First-principles data

r2SCAN predicts that AlPd6Se2 in I4mm has a ΔSC of 0.11 meV, a London penetration depth λL of 83 nm, a ξ of 470 nm, a γ (with electron-phonon mass enhancement) of 13 mJ/(K² mol of formula units), a N(EF) for both spins of 0.42 per eV per atom and a plasma frequency ωp of 2.9 eV.
r2SCAN gives L12 Ir3Ti in Pm-3m a ΔSC of 0.084 meV, a London penetration depth λL of 39 nm, a ξ of 900 nm, a γ (with electron-phonon mass enhancement) of 10 mJ/(K² mol of formula units), a N(EF) for both spins of 0.74 per eV per atom and a plasma frequency ωp of 6.0 eV.
r2SCAN gives Sn2Ir in Fm-3m a ΔSC of 0.097 meV, a London penetration depth λL of 40 nm, a ξ of 1200 nm, a γ (with electron-phonon mass enhancement) of 4.2 mJ/(K² mol of formula units), a N(EF) for both spins of 0.41 per eV per atom and a plasma frequency ωp of 6.0 eV.
r2SCAN predicts that AlRhY in Pnma has a ΔSC of 0.20 meV, a relative spread of the superconducting gap of 42 %, a London penetration depth λL of 67 nm, a ξ of 270 nm, a γ (with electron-phonon mass enhancement) of 6.5 mJ/(K² mol of formula units) and a N(EF) for both spins of 0.60 per eV per atom.
r2SCAN predicts that BaSi6 in Cmcm has a ΔSC of 0.58 meV, a relative spread of the superconducting gap of 51 %, a London penetration depth λL of 58 nm, a ξ of 140 nm, a γ (with electron-phonon mass enhancement) of 9.7 mJ/(K² mol of formula units) and a N(EF) for both spins of 0.36 per eV per atom.
r2SCAN gives InLi2 in Cmcm a ΔSC of 0.029 meV, a London penetration depth λL of 43 nm, a ξ of 4700 nm, a γ (with electron-phonon mass enhancement) of 2.5 mJ/(K² mol of formula units), a N(EF) for both spins of 0.25 per eV per atom and a plasma frequency ωp of 5.4 eV.